Simulation summary

crystal & symmetry & theory & cell volume V [Å³] & number of atoms in the cell \\
\hline
orthorhombic Ca3GeSiSr & Pmc21 & DFT (r2SCAN) & 349.9 & 12 \\
tetragonal Mn2ScSi2 & I4/mmm & DFT (r2SCAN) & 146.7 & 10 \\